Calculated properties

DFT (r2SCAN) run on monoclinic MnTiVSe₂S₂ in Cm finished: mean Bader charge on manganese atoms = 1.20 e, mean Bader charge on titanium atoms = 1.73 e, mean Bader charge on vanadium atoms = 1.36 e, mean Bader charge on selenium atoms = -1.04 e, mean Bader charge on sulfur atoms = -1.11 e
DFT (r2SCAN) run on orthorhombic Co₆Ni₅Ir in Cmmm finished: resistivity–mean free path product along the worst axis = 9.51 ×10⁻¹⁶ Ω m², charge-current spin polarization Pj = 56 %
DFT (r2SCAN) run on rhombohedral MgZr₃C₂N₂ in R-3m finished: formation energy per atom = -1.26 eV atom⁻¹
HSE06 + spin-orbit coupling run on rhombohedral B₄C, holes in the valence band finished: 300 K Seebeck coefficient when doped to 1e+18 carriers per cubic centimeter = 658 μV/K, 300 K Seebeck coefficient when doped to 1e+19 carriers per cubic centimeter = 460 μV/K, 300 K Seebeck coefficient when doped to 1e+20 carriers per cubic centimeter = 264 μV/K, 300 K Seebeck coefficient when doped to 1e+21 carriers per cubic centimeter = 84 μV/K
hybrid DFT (HSE06) run on rhombohedral Mg₂IrH₇ in R-3m finished: calculated smallest valence-to-conduction band separation at the same k-point = 5.32 eV, calculated Eg^SOC = 4.99 eV, calculated direct gap Eg,dir with spin-orbit coupling included = 5.33 eV
DFT (r2SCAN) run on SrSe3 in P21 finished: r2SCAN gap without SOC = 1.20 eV
r²SCAN+U run on monoclinic SrFeF₄ in C2/c finished: electron effective mass mn* (density of states) = 0.91 m₀, effective conduction band density of states (300 K) = 2.2e+19 cm⁻³, energy separation to the next conduction band of the same spin = 0.13 eV, energy of the opposite-spin conduction band minimum above the CBM = 0.03 eV, effective mass of holes = 43 m₀, hole DOS mass mdh = 20 m₀
DFT (r2SCAN) run on hexagonal Sr₃BAsO₃ in P6₃/mmc finished: minimum optical phonon frequency ω_min at the Γ point (imaginary modes negative) = 61.24 cm-1, average ε∞ = 4.545, n_avg (long-wavelength limit, mean over directions) = 2.132, double refraction (ne − no) = -0.088